Computed values

* intermetallic MgGa (space group R-3m): r²SCAN cell volume (hexagonal axes) 115.0 Å³, number of formula units Z 3, volume per atom 19.17 Å³
* GaTaO4 (gallium tantalum oxide) (space group P2_12_12): r²SCAN+rVV10 unit-cell volume (12 atoms) 127.8 Å³
* Na3LiSe4 (sodium lithium selenide) (space group Amm2): HSE unit-cell volume (16 atoms) 474.4 Å³
* PdCo2PtGe2 (palladium cobalt platinum germanide) (space group P-6m2): PET-OMat-S (machine-learned potential) unit cell volume (6 atoms) 83.22 Å³
* PbSnO3 (space group C2/m): GGA-PBEsol conventional cell volume 299.0 Å³, number of formula units Z 4, volume per atom 14.95 Å³
* AlBiS2 (space group P2/c): r²SCAN volume of the unit cell 176.1 Å³, number of formula units Z 2
* Ge2SSe (space group R-3m): GGA-PBE cell volume (hexagonal axes, 12 atoms) 255.1 Å³, volume per atom 21.26 Å³
* La3Bi2Te (space group P-3m1): r²SCAN+rVV10 unit cell volume (Z = 1) 212.9 Å³, volume per atom 35.49 Å³
* intermetallic TiTaOs2 (space group P4/mmm): GGA-PBE unit-cell volume 61.92 Å³, number of atoms in the cell 4
* LaTe2 (lanthanum telluride) (space group C2/m): r²SCAN unit cell volume (Z = 4) 448.9 Å³
* NaSrP (space group P4/nmm): BEEF-vdW unit-cell volume 156.6 Å³, number of formula units Z 2
* YAu2Si (yttrium gold silicide) (space group Cmcm): r²SCAN cell volume 304.3 Å³, number of formula units Z 4